DFT results

| crystal | theory | remark | thermal conductivity at 300 K from Allen-Feldman theory [W m⁻¹ K⁻¹] | thermal diffusivity coefficient at 300 K [mm²/s] |
|---|---|---|---|---|
| a-Si0.78Zr0.22O0.71N0.86 | r²SCAN+rVV10 | a learned potential made the glass; this method failed its lab check; its conductivities tend to be low | 0.918 | 0.455 |
| amorphous Ti81Hf11Bi8 oxide | r²SCAN+rVV10 | a learned potential made the glass; this method failed its lab check; its conductivities tend to be low | 1.03 | 0.395 |
| amorphous As22Ge15Te63 | r²SCAN+rVV10 | a learned potential made the glass; this method failed its lab check; its conductivities tend to be low | 0.129 | 0.107 |
| a-SiO2-CaO-Al2O3 (molar ratio 42.1:40.9:17) | r²SCAN+rVV10 | a learned potential made the glass; this method failed its lab check; its conductivities tend to be low | 0.931 | 0.444 |
| a-As39Se31Ge30 | r²SCAN+rVV10 | a learned potential made the glass; this method failed its lab check; its conductivities tend to be low | 0.185 | 0.126 |
| a-Se80Si15Ge5 | r²SCAN+rVV10 | a learned potential made the glass; this method failed its lab check; its conductivities tend to be low | 0.124 | 0.101 |
| a-HfO2-MgO-ZrO2 (molar ratio 50:28:22) | r²SCAN+rVV10 | a learned potential made the glass; this method failed its lab check; its conductivities tend to be low | 0.883 | 0.344 |
| amorphous Zr93Y7 oxide | r²SCAN+rVV10 | a learned potential made the glass; this method failed its lab check; its conductivities tend to be low | 1.07 | 0.420 |
| a-Hf0.62Si0.38O0.98N0.68 | r²SCAN+rVV10 | a learned potential made the glass; this method failed its lab check; its conductivities tend to be low | 0.703 | 0.305 |
| a-ZnO-SiO2 (molar ratio 70:30) | r²SCAN+rVV10 | a learned potential made the glass; this method failed its lab check; its conductivities tend to be low | 0.657 | 0.274 |
| amorphous Ta40Hf28Al16Zr16 oxide | r²SCAN+rVV10 | a learned potential made the glass; this method failed its lab check; its conductivities tend to be low | 0.779 | 0.326 |
| a-Ge43Se40Si17 | r²SCAN+rVV10 | a learned potential made the glass; this method failed its lab check; its conductivities tend to be low | 0.226 | 0.152 |
| amorphous Zn43Sn37In20 oxide | r²SCAN+rVV10 | a learned potential made the glass; this method failed its lab check; its conductivities tend to be low | 0.805 | 0.309 |
| amorphous Al58Si42 oxide | r²SCAN+rVV10 | a learned potential made the glass; this method failed its lab check; its conductivities tend to be low | 1.11 | 0.524 |